At the r2SCAN+rVV10 level, monoclinic C14H17ClO3S (P2_1) shows an average volume per atom of 9.7 Å³/atom.
According to vdW-DF2, cubic Pd3Rh (Pm-3m) has a lowest zone-centre optic mode frequency (negative when imaginary) of 127.8 cm^-1.